Simulation summary

DFT (r2SCAN) gives AgAlSe2 (silver aluminum diselenide) (space group P42/m) a formation enthalpy of -0.67 eV atom⁻¹.
DFT (r2SCAN) predicts that Ta2NbMo (space group P4/mmm) has a volume per atom of 17.3 A^3/atom.